| Formula | Space group | Method | Result |
|---|---|---|---|
| Cs₂KZrOCl₅ | I4mm | r2SCAN+rVV10 | unit-cell volume (Z = 2) 599.9 Å³ |
| Cd₂SeTe | P3m1 | bond-order (force field) | unit cell volume 122.7 Å³; number of formula units Z 1 |